{"formula": "cesium copper gold arsenide Cs4CuAuAs2", "sg": "C2/m, No. 12", "case": "at the lattice parameters of Cs4CuAgAs2", "xc": "DFT-r2SCAN", "mean nearest-neighbor separation [Å]": 3.023, "mean distance d_avg of the 2 nearest atoms from the Au site [Å]": 2.508}
{"formula": "CrCu3Te3S", "sg": "R3m, No. 160", "xc": "DFT-r2SCAN", "remark": "metallic, and in good metals electrons carry most of the heat", "K/μ": 2.00, "longitudinal sound velocity [km s⁻¹]": 3.18, "speed of sound (transverse waves) [km s⁻¹]": 1.74, "average sound velocity [km s⁻¹]": 1.94, "TD [K]": 200, "minimum lattice thermal conductivity [W/mK]": 0.44}
{"formula": "indium(III) phosphide", "sg": "F-43m, No. 216", "case": "interstitial Be diffusion, zinc-blende, q = +2", "xc": "DFT-r2SCAN", "energy barrier for three-dimensional migration [eV]": 1.05}
{"formula": "MgMnSe2", "sg": "R-3m", "xc": "DFT-r2SCAN", "atomic volume [Å³ per atom]": 20}
{"formula": "intermetallic LiTaOsSn", "sg": "F-43m, No. 216", "xc": "DFT-r2SCAN", "ΔE(VB1–VB2) [eV]": 0.00}
{"formula": "BaCaZn2Ge2", "sg": "Imm2", "xc": "HISS", "calculated electronic band gap [eV]": 0.0}
{"formula": "manganese niobium oxide Mn4Nb2O9", "sg": "P-3c1, No. 165", "xc": "r2SCAN+U", "electric field gradient Vzz at Nb [×10²¹ V/m²]": 5.61, "EFG asymmetry parameter η at the Nb site": 0.00, "absolute value of the nuclear quadrupole coupling constant of niobium [MHz]": 43.4, "highest-frequency Nb NQR line [MHz]": 7.24}
{"formula": "amorphous La58Zr42 oxide", "xc": "DFT-r2SCAN", "remark": "a learned potential made the glass", "low-frequency dielectric constant": 24.7}